Calculated properties

We ran G0W0 from HSE06 on CdHgTe2 (space group R3m, #160) (start: HSE06) and found that its lowest direct QP gap from one-shot GW starting from HSE06 is 0.78 eV and its excess of the smallest direct quasiparticle bandgap over the fundamental one in one-shot GW from HSE06 is 0.00 eV. When Zn2Si2AsP3 (space group C2, #5) is calculated with G0W0 from HSE06, the lowest direct QP gap from one-shot GW starting from HSE06 is 2.19 eV and the excess of the smallest direct quasiparticle bandgap over the fundamental one in one-shot GW from HSE06 is 0.00 eV.